When tetragonal Au4Ca5Ge (space group P4/mmm, no. 123) is calculated with r2SCAN, the E_above_hull is 58 meV per atom, the cohesive energy per atom is 3.57 eV/atom, the density of states at the Fermi level is 0.56 per eV per atom, the bare Sommerfeld coefficient is 13.2 mJ/(mol K²), the crystal density is 7.49 g/cm^3 and the formation energy with SOC is -0.776 eV/atom. When NbV2Pd6 (space group C2/m) is calculated with r2SCAN, the E_above_hull is 63 meV per atom, the cohesive energy per atom is 4.78 eV/atom, the density of states at the Fermi level is 0.40 per eV per atom, the bare Sommerfeld coefficient is 8.55 mJ/(mol K²) and the crystal density is 10.16 g/cm^3.